First-principles data

formula	symmetry	case	functional	remark	result
HfV2N	Cmc21	-	MACE-MPA-0 (machine-learned potential)	without LO-TO splitting	maximum zone-center phonon frequency (no LO-TO splitting) 552 cm^-1
MnFeTe4	P2/m	-	r²SCAN with spin–orbit coupling	-	MAE per unit volume 3.88 MJ/m³; E_MCA 1.8 meV per magnetic atom; μ₀H_K 23 T; κ (magnetic hardness) 5.27; theoretical (BH)_max 35 kJ/m³; spin-only saturation magnetization μ₀M_s 0.42 T
SnVO4	Cmmm	-	HSE	-	computed E_g^dir 2.92 eV
Sc2In4Te3S5	Pm	[100], [010] shear strain component = +2.25%	r²SCAN+D3(BJ)	-	average nearest-neighbor distance ⟨d_NN⟩ 2.569 Å; shortest Sc–neighbor distance in the first coordination shell 2.501 Å; longest Sc bond length in the first coordination shell 2.997 Å